Calculated properties

When Zn4Te3S (space group No. 31) is calculated with r²SCANh, the volume of the conventional unit cell (16 atoms) is 417.1 Å³. When Mn3SiO8 (space group Immm) is calculated with r²SCAN+U, the cell volume V (24 atoms) is 212.9 Å³ and the volume per atom is 8.870 Å³.